r²SCAN predicts that CaSn (space group Cmcm) (fixed BaSn cell) has a calculated Eg of 0.00 eV.